{"compound": "U3O8", "space_group": "Cmmm", "method": "MS1", "cell volume [Å³]": 331.6, "number of atoms in the cell": 22}